Gd3CdAlS7 in P63, at 600 K
functional: r2SCAN
cubic-to-harmonic force ratio in percent at classical thermal displacements: 25
percent of heat-carrying phonon scattering due to four-phonon processes: 11
percentage contribution of tunneling to thermal conductivity: 34

film of GaSb (110) [F-43m] on BaPdS2 (110) [Cmcm]
functional: r²SCAN+rVV10
ideal work of separation (W_sep): 0.422 J/m2
smallest cross-interface atomic separation: 2.53 Å
interface dipole Δ: 1.33 eV

ordered WSe1.5S0.5 in P-6m2
functional: HSE06
theoretical minimum direct band gap: 1.04 eV
theoretical SOC-corrected band gap: 0.78 eV
theoretical smallest direct gap including spin–orbit coupling (SOC): 0.78 eV

CoPd3Pt4 in I4/mmm
functional: r2SCAN
η of the EFG at Co: 0.00